First-principles data

[r2SCAN+U] Rb₂MnO₃ [Cmcm]: calculated band gap = 1.55 eV
[r2SCAN+U] cochromite (CoCr₂O₄): net moment = 0.43 μB/atom; vs measured: saturation moment per atom 0.0257 μB (spinel, 4 K)